We ran r2SCAN meta-GGA on the neutral point defect La(Rh) in LaRhPF (space group P4/nmm) (32-atom supercell) and found that its density of states N(E) averaged over approximately E_F ± 0.4 eV is 0.432 states/eV per atom.
When BaFe2SnO6 (space group P4/mmm) is calculated with r2SCAN+SOC, the magnetic moment is 0.78 μB per atom.
When holes in SrCaZnN2 (space group I4mm) is calculated with HSE06 + spin-orbit coupling, the S (600 K, doping 1e+18 cm⁻³) is 692 μV/K, the S (600 K, doping 1e+19 cm⁻³) is 494 μV/K, the S (600 K, doping 1e+20 cm⁻³) is 298 μV/K and the S (600 K, doping 1e+21 cm⁻³) is 115 μV/K.
We ran revPBE0 on ordered Zn0.75Hg0.25S0.75Te0.125Se0.125 (space group Imm2) ((001) biaxial strain, ε = +1.6%) and found that its calculated band gap is 2.42 eV.
We ran r2SCAN meta-GGA on CaPd3Au2 (space group P6/mmm) and found that its interband part of Im ε(ω) at a photon energy of 0.5 eV is 41, its interband part of Im ε(ω) at a photon energy of 0.75 eV is 24, its interband part of Im ε(ω) at a photon energy of 1 eV is 27, its interband part of Im ε(ω) at a photon energy of 1.25 eV is 28, its interband part of Im ε(ω) at a photon energy of 1.5 eV is 27 and its interband part of Im ε(ω) at a photon energy of 2 eV is 18.
We ran r2SCAN meta-GGA on Zr6TiIn (space group P4/mmm) and found that its ω_p is 2.30 eV, its root-mean-square Fermi velocity is 1.97 ×10⁵ m/s, its bulk resistivity × electron mean free path is 19.9 ×10⁻¹⁶ Ω m², its minimum plasma frequency is 2.17 eV, its plasma frequency along the direction where it is highest is 2.36 eV and its electrical resistivity times electron mean free path (ρ·λ) for transport along the best axis is 18.6 ×10⁻¹⁶ Ω m².
When I-4 BAsO4(100) covered by P-4m2 HgCdTe2(100) [zincblende (110)] is calculated with r2SCAN+rVV10 with HSE06 band edges, the hole barrier from HgCdTe2 into BAsO4 is 6.26 eV and the electron barrier from BAsO4 into HgCdTe2 is -0.0516 eV.
We ran r2SCAN meta-GGA on HfVP (space group Pnma) and found that its L* is 77, its CIE a* is -1, its color parameter b* is 3 and its C*_ab is 3.
When C10H10Ru (space group Pnma) (applied [100]–[001] shear of +4.5%) is calculated with optB88-vdW, the m_h* (harmonic average over directions) is 5.726 m0.
When BaMn2Ti2O7 (space group Imm2) is calculated with r2SCAN + spin-orbit coupling, the MAE density is 0.13 MJ/m³ and the MCA energy is 0.066 meV per magnetic atom.
When B on Si's site next to interstitial O in beta-Si3N4 (space group P63/m) is calculated with HSE06 hybrid DFT (remark: the host may rearrange around B_Si–O_i(-3); B_Si–O_i can rearrange into a lower defect), the metastable transition level ε(2−/3−) measured from the VBM is 2.26 eV and the metastable transition level ε(2−/3−) measured down from the CBM is 3.52 eV.
We ran r2SCAN meta-GGA on Pd4Pt5Cu (space group P4/mmm) and found that its free-carrier plasma energy without interband screening is 6.57 eV, its lowest bare plasma energy over all polarisations is 5.77 eV, its plasmonic FOM (−Re ε/Im ε) at 633 nm is 1.1, its solar absorptance of an opaque sample is 22 %, its daylight transmittance of a 10 nm film is 20 % and its hyperbolic bandwidth is 0.00 eV.